PBEsol predicts that InAl2P3 (I-4m2) (remark: without LO-TO splitting) has a top zone-centre optical mode of 428 cm^-1.